Calculated properties

r²SCAN+rVV10 run on film of gallium arsenide (100) on zinc gallium selenide (100) finished: shortest distance across = 2.38 Å
r²SCAN+rVV10 run on La5Se6Y (space group No. 12) finished: bulk modulus = 77 GPa
r2SCAN run on NbFeIrGa (space group F-43m) finished: unscreened plasma energy of free electrons = 2.76 eV, lowest plasmon = 16.38 eV, sunlight absorbed by an opaque piece = 47 %, daylight through a 10 nm film = 20 %, mean interband ε2 from 800 to 2500 nm = 29
HSE06 run on ordered Mg0.5Zn0.5O (space group No. 26), lithium-for-magnesium substitution (remark: further charges may be stable) finished: transition level above valence band (+1/0) = 0.41 eV, transition level below conduction band (+1/0) = 3.45 eV, transition level above valence band (0/-1) = 0.76 eV, transition level below conduction band (0/-1) = 3.10 eV
r2SCAN run on HfZr4Ge4 (space group P41212) finished: field gradient Vzz (Hf) = 6.09 ×10²¹ V/m², field gradient's asymmetry (Hf) = 0.37, quadrupole coupling size (Hf) = 497 MHz, highest NQR line (Hf) = 105 MHz
r2SCAN run on Ca4CuZn3 (space group Pmm2) finished: interband ε2 (0.5 eV) = 69, interband ε2 (0.75 eV) = 42, interband ε2 (1 eV) = 22, interband ε2 (1.25 eV) = 19, interband ε2 (1.5 eV) = 12, interband ε2 (2 eV) = 6.8
r2SCAN run on Zr3Te (space group P4/mmm) finished: reflectance (450 nm) = 45 %, reflectance (550 nm) = 53 %, reflectance (633 nm) = 54 %, reflectance (650 nm) = 54 %
r2SCAN run on LaAsO3 (space group P21/m) finished: electrons per atom (filled shells, La 5d) = 1.1, band centre from the valence band top (filled shells, La 5d) = -3.45 eV, electrons per atom (filled shells, La 4f) = 0.2, band centre from the valence band top (filled shells, La 4f) = -2.45 eV, electrons per atom (filled shells, As 4s) = 1.2, band centre from the valence band top (filled shells, As 4s) = -7.41 eV
r²SCAN+rVV10 run on AcCeS4Tl2 (space group No. 10) finished: field gradient Vzz (Ac) = 15.4 ×10²¹ V/m², field gradient's asymmetry (Ac) = 0.34
r²SCAN+D3(BJ)-ATM run on Al4Ga4N7P (space group No. 8), neutral gallium vacancy (site 2 of 4), 32-atom cell (remark: doubtful: the moment doesn't fit the electron count, so bands are partly filled on this k-mesh) finished: net spin moment of the cell = 2 μB, largest spin moment on one atom = 0.518 μB
r²SCAN+U run on CrO6Sr2Zr (space group No. 87) finished: elastic constant (C11) = 294 GPa, elastic constant (C12) = 107 GPa, elastic constant (C13) = 108 GPa, elastic constant (C33) = 329 GPa, elastic constant (C44) = 87.0 GPa, elastic constant (C66) = 125 GPa
HSE06 run on DyErO2Te (space group P21/m) (remark: 4f levels left out) finished: theoretical band gap = 2.60 eV
r²SCAN+rVV10 run on γ-selenium dioxide (space group No. 26) finished: vibrational free energy (50 K) = 67 meV/atom, vibrational free energy (100 K) = 64 meV/atom, vibrational free energy (200 K) = 52 meV/atom, vibrational free energy (298 K) = 32 meV/atom, vibrational free energy (600 K) = -65 meV/atom, vibrational free energy (1000 K) = -248 meV/atom
HSE06 run on NaLi2TiCl6 (space group P1) finished: sizes of the largest moments within atomic spheres (Ti) = 0.83 μB
r2SCAN run on La14YZr (space group P4/mmm) finished: bulk over shear modulus = 2.28, longitudinal sound speed = 2.54 km/s, transverse sound speed = 1.34 km/s, mean sound speed = 1.50 km/s, Debye temperature = 135 K, minimum lattice thermal conductivity = 0.27 W/(m K)
r2SCAN run on Y2Sc3S4 (space group P-3m1) finished: shear modulus = 49.0 GPa, Young's modulus = 125 GPa, Poisson ratio = 0.27, density = 3.99 g/cm³, hydrostatic bulk modulus = 90.7 GPa, universal anisotropy index = 1.1
r2SCAN run on CaZn2Si2O7·H2O (space group Aea2), at 300 K finished: frequency below which heat is carried (50%) = 53 cm-1
SevenNet-l3i5 (machine-learned potential) run on Fe15Co (space group Pm-3m), neutral Fe vacancy (site 4 of 4), 32-atom cell, Fe-rich finished: defect formation energy = 1.40 eV
r²SCAN+rVV10 shifted to the HSE06 gap run on BiBr6CuK (space group No. 5) finished: refractive index at 589 nm (at 35° from a) = 1.86, refractive index at 589 nm (at 40° from c) = 2.22, refractive index at 589 nm (along b) = 2.37
r2SCAN run on stannite silver zinc tin sulfide finished: electrons per atom (filled shells, Sn 5p) = 1.9, electrons per atom (filled shells, S 3p) = 4.9, band centre from the valence band top (filled shells, S 3p) = -3.20 eV
PBEsol run on Ba4Ca2Sr (space group No. 166) finished: elastic constant C33 = 29.23 GPa, elastic constant C44 = 6.12 GPa, Poisson's ratio (Hill average) = 0.249
r2SCAN run on CuNa2O8Se2 (space group No. 2) finished: electron mass (at 8° from a) = 7.0 m_e, electron mass (at 9° from the normal to the ac plane) = 29 m_e
r2SCAN run on MoO12Y6 (space group No. 148) finished: band edge's slope at 300 K (valence edge at a fixed lattice) = 0.60 meV/K, band edge's zero point shift (valence edge at a fixed lattice) = 346 meV, band edge's shift at 300 K (valence edge at a fixed lattice) = 455 meV
r²SCAN+U run on Ag5F12Mn2 (space group No. 12) finished: field gradient Vzz (Mn) = 4.91 ×10²¹ V/m², field gradient's asymmetry (Mn) = 0.03, quadrupole coupling size (Mn) = 39.1 MHz, highest NQR line (Mn) = 11.7 MHz